tetragonal CaCuAuP (space group P4/nmm) | r²SCAN | Cu NQCC (absolute value) 7.75 MHz | highest Cu NQR frequency 3.88 MHz | electric field gradient (EFG) V_zz at phosphorus nuclei -0.81 ×10²¹ V/m² | η_Q(P) 0.00
rhombohedral BaCaBiSbO6 (space group R3) | r²SCAN+D3(BJ) | formation energy -2.26 eV/atom
tetragonal MnRh4Ga5 (space group P4/mmm) | r²SCAN | N(E_F) 0.29 per eV per atom
rhombohedral Li2Cd2PBi (space group R3m) | SevenNet-l3i5 (machine-learned potential) | formation energy -0.32 eV/atom
monoclinic La4GaSb (space group C2/c) | MACE-MPA-0 (machine-learned potential) | V/N 31.1 Å3/atom
rhombohedral scandium hydroxide (space group R-3) | r²SCAN | in-plane (ab) electron effective mass 3.0 m0 | effective mass of electrons along the crystallographic c axis 3.1 m0
trigonal Cs2GdErTe4 (space group P-3m1) | r²SCAN+rVV10 | total magnetic moment without the Er 4f contribution 0.00 μB per formula unit
stannite silver zinc tin sulfide, temperature: 300 | r²SCAN | LTC in the direction of easiest heat flow at 300 K from the phonon Boltzmann equation at the r2SCAN level 1.60 W/m-K | direction-averaged phonon thermal conductivity of the isotopically pure crystal at 300 K from the Boltzmann transport equation with r2SCAN 1.34 W/m-K | 4-phonon to total scattering rate ratio for heat-carrying modes (phonon BTE, r2SCAN, 300 K) 31.2 % | Λ at κ_cum/κ_L = 0.5 (r2SCAN phonon BTE, 300 K) 7.3 nm | lattice thermal conductivity κ_a at 300 K from r2SCAN BTE calculations 1.60 W/m-K | lattice thermal conductivity along the b axis at 300 K (BTE, r2SCAN) 1.60 W/m-K
orthorhombic GdThPd2 (space group Amm2) | r²SCAN | Gd-5d N(E_F) per eV per Gd atom 0.76 | Gd-4f N(E_F) per eV per Gd atom 0.038 | Th-6d N(E_F) per eV per Th atom 1.02 | Th-5f N(E_F) per eV per Th atom 0.28 | Pd-4d N(E_F) per eV per Pd atom 0.10
tetragonal ZnZr2Sn (space group I4/mmm) | r²SCAN | electron-phonon resistivity at 300 K 23.7 μΩ·cm
tetragonal TiRh4Zn2Al (space group P4/mmm) | r²SCAN | shear modulus G 99.4 GPa | modulus of elasticity in tension 258 GPa | Poisson ratio (ν) 0.30 | crystal density 9.49 g/cm³ | inverse volume compressibility 210 GPa | elastic anisotropy index Aᵁ 0.09
hexagonal Rb2Mo3O9(SeO3) (space group P63) | HSE | theoretical bandgap 3.81 eV
Rh2Zn3Ga2 (space group C2/m) | r²SCAN | plasma energy 4.36 eV | square root of the mean-square Fermi velocity 6.28 ×10⁵ m/s | bulk resistivity × electron mean free path 16.8 ×10⁻¹⁶ Ω m² | minimum plasma frequency 3.28 eV | largest intraband plasma frequency 5.15 eV | product of bulk resistivity and mean free path (ρ_0λ) along the optimal axis 12.2 ×10⁻¹⁶ Ω m²
CsK2BO3 (space group Pmmn) | r²SCAN | K NQCC (absolute value) 3.01 MHz | highest K NQR frequency 1.61 MHz | electric field gradient (EFG) V_zz at boron nuclei 2.62 ×10²¹ V/m² | η_Q(B) 0.09 | B NQCC (absolute value) 2.57 MHz | highest B NQR frequency 1.29 MHz
hexagonal SrAu2Al3 (space group P6/mmm) | PET-OMAD-S (machine-learned potential) | arithmetic mean of the Voigt and Reuss shear moduli 43.14 GPa | Hill Young's modulus E_H 110.5 GPa | elastic constant C11 127.9 GPa | elastic constant C12 45.24 GPa | elastic constant C13 60.40 GPa | elastic constant C33 184.7 GPa
hexagonal CrBe2 (space group P63/mmc) | r²SCAN | compression modulus 123 GPa
triclinic CsFeHfS3 (space group P-1) | r²SCAN shifted to the HSE06 gap | theoretical absorption onset relative to the band gap 0.08 eV | direct absorption onset at α = 10 μm⁻¹ 1.59 eV | optical absorption coefficient for vertical transitions at a wavelength of 589 nm 12 per μm | η_max of an ideal 0.5 μm thick solar cell (direct transitions only) 25.9 %
ZnIn2TeSe3 (space group P1), In vacancy, site 1a at 0.49 0.52 0.0 | r²SCAN+rVV10 with HSE06 band edges (remark: further charges may be stable) | E(+/2+) - E_VBM 0.15 eV | E_CBM - E(+/2+) 1.50 eV | E(-/+) - E_VBM 0.53 eV | E_CBM - E(-/+) 1.13 eV | E(3-/2-) - E_VBM 1.58 eV | E_CBM - E(3-/2-) 0.08 eV
CsCl-type LaMg | r²SCAN | theoretical bandgap 0.00 eV [measured: band gap 0 eV (a metal, no gap)]
monoclinic TlGaSSe (space group C2/m), -1.5% uniaxial deformation along [100] | r²SCAN+rVV10 | largest Se–ligand distance in the first coordination shell 2.889 Å | mean lateral strain ε_lat 1.214 %
orthorhombic Y3Cu6Ga5 (space group Immm) | r²SCAN | mean net atomic charge of Y from Bader analysis 1.67 e | mean net atomic charge of Cu from Bader analysis -0.47 e | mean net atomic charge of Ga from Bader analysis -0.43 e
monoclinic CsGaBr3 (space group C2/m) | PET-OMat-S (machine-learned potential) | min. optical phonon freq. at Γ (imag. as negative) 24.16 1/cm
In2Sb2STe5, free-standing 2D crystal, using the Bi2Sb2STe5 cell parameters | LDA | work function 5.11 eV
tetragonal GeVO4 (space group I41md), (1 0 0) slab, O-terminated, with GeVO2 beneath | r²SCAN+U | outward displacement of the outermost O atoms relative to the slab centre 0.01 Å